Computed values

Task: estimate the HSE06 result for O vacancy in amorphous HfO2 (remark: this method missed its lab check; a learned potential made the glass; only 6 of 12 sites gave a value).
Answer: spread (1σ) across sites of the vertical defect level above Ev for charge -1 to -2 0.20 eV